First-principles data

## F₈Na₃Ta in C2/c, monoclinic, -2% isotropic strain within the (100) plane
DFT-r2SCAN results
longest distance from F to its first shell of neighbours: 2.511 Å
strain normal to the (100) plane: 1.491 %